Simulation summary

Task: estimate the phonons alone in r²SCAN, at 300 K result for ScAlSi in Cmcm.
Answer: mean free path of electrons at 300 K in r2SCAN 12.7 nm